First-principles data

With r²SCAN, we obtain for Sr5Ni2Zn5 in C2/m a real dielectric function ε1(633 nm) of -6.6 and an ε2 at 633 nm of 12. Calculations on orthorhombic barium bismuth copper telluride BaBiCuTe3 in #63 (using the BaYCuTe3 cell parameters) with r²SCAN yield a calculated band-gap energy of 1.0 eV.